Cu6ScO8 (space group Fm-3m) / DFT-r2SCAN / shear modulus: 42.7 GPa / Young's modulus: 117 GPa / Poisson ratio: 0.37 / density: 4.90 g/cm³ / hydrostatic bulk modulus: 152 GPa / universal anisotropy index: 0.04
GeCu2O4 (space group Fddd) / DFT-PBEsol (remark: doubtful: it relaxed to a cell whose proportions differ from the given one's by over 8%) / lowest optical phonon at the zone centre (negative if imaginary): 96.10 cm⁻¹
Hf2Li2MnSe6 (space group #12) / DFT-r2SCAN / distance to the next valence band of its spin: 0.09 eV
Fe2GaRh4Zn (space group #123) / DFT-r2SCAN / plasma frequency: 4.28 eV / rms Fermi velocity: 9.59 ×10⁵ m/s / resistivity times mean free path: 27.4 ×10⁻¹⁶ Ω m² / lowest plasma frequency: 4.26 eV / highest plasma frequency: 4.31 eV / resistivity times mean free path along best axis: 27.1 ×10⁻¹⁶ Ω m²
CaSSeSn (space group #25), CB electrons / HSE06 with spin–orbit coupling / Seebeck coefficient at 600 K (doping 1e+18 per cm³): -29 μV/K / Seebeck coefficient at 600 K (doping 1e+19 per cm³): -177 μV/K / Seebeck coefficient at 600 K (doping 1e+20 per cm³): -98 μV/K
ordered GaAs0.25P0.75 (space group #215) / r²SCAN with spin–orbit coupling / valence split off energy: 0.15 eV / valence spin splitting: 0.00 meV / conduction spin splitting: 0.00 meV
AgBaF7Fe (space group #9) / r²SCAN+U / largest spin moment within a sphere: 4.03 μB / best other order less best altermagnet: -3.4 meV per magnetic atom
Li3Y3ZrSe8 (space group R-3m) / DFT-r2SCAN / mean Bader charge (Li): 0.91 e / mean Bader charge (Y): 1.96 e / mean Bader charge (Zr): 2.09 e / mean Bader charge (Se): -1.34 e